First-principles data

Formula	Symmetry	System	Method	Remark	Result
In2 Sn1 Ti1	Pmma, #51	-	r2SCAN meta-GGA	-	formation energy -0.12 eV per atom
cubic SiP2O7	Pa-3, #205	-	revPBE+D3	-	formation energy -2.15 eV per atom
alpha-Al2O3	-	Hf-on-Al substitution adjacent to a Hf-on-Al substitution (Hf_Al–Hf_Al)	HSE06 hybrid DFT	some electrons of Hf_Al–Hf_Al(-3) may be the host's own	transition level above valence band (-2/-3) 7.84 eV; transition level below conduction band (-2/-3) 0.27 eV
Br1 Cl1 I1 Rb1	R3m, #160	-	r2SCAN meta-GGA	-	highest zone-centre vibration of the computed cell 230.4 cm⁻¹; energy of mixing from RbIBr2 and RbICl2 in the R-3m structure 4.089 meV/atom
LiErS2	R-3m	-	DD-RSH-CAM	4f levels left out	calculated excess of the least direct gap over the band gap by DD-RSH-CAM 1.22 eV
Cl1 O3 Pb1 V1	Pnma, #62	electron carriers	HSE06 + spin-orbit coupling	-	Seebeck coefficient at 300 K (doping 1e+18 per cm³) -673 μV/K; Seebeck coefficient at 300 K (doping 1e+19 per cm³) -475 μV/K; Seebeck coefficient at 300 K (doping 1e+20 per cm³) -276 μV/K; Seebeck coefficient at 300 K (doping 1e+21 per cm³) -85 μV/K
Mg1 O6 Sn1 Te1	P-31c, #163	600 K	r2SCAN meta-GGA	-	lattice thermal conductivity (a) 8.7 W/(m K); lattice thermal conductivity (b) 8.7 W/(m K); lattice thermal conductivity (c) 11 W/(m K)
Al8 Au5 La2 Si2	Cmmm, #65	-	r2SCAN meta-GGA	-	volume 19.5 Å³ per atom
Cl1 Cr1 Mo1 O4	C2/m, #12	-	r²SCAN+U	-	hole mass (along a) 7.4 m_e; hole mass (along b) 7.5 m_e
Ga9 In2 Mg1	P4/mmm, #123	-	r2SCAN meta-GGA	-	resistivity times mean free path along worst axis 11.3 ×10⁻¹⁶ Ω m²
Ag1 Rh2 Y3	P4/mmm, #123	at the lattice parameters of Sc3Rh2Ag	r2SCAN meta-GGA	-	resistivity from phonons at 300 K (in the basal plane) 12.10 μΩ cm; resistivity from phonons at 300 K (along c) 15.44 μΩ cm; electron-phonon coupling constant λ 0.324; electrons' mean free path at 300 K 9.851 nm
NaSmP4O12	P21/c	-	r²SCAN shifted to the HSE06 gap	4f levels left out	onset of direct absorption at 1 per μm 8.14 eV; calculated onset above band gap 0.44 eV; onset of direct absorption at 10 per μm 8.45 eV; direct absorption at 589 nm 0.00 per μm; efficiency of an ideal solar cell 0.5 μm thick by direct absorption 0.0 %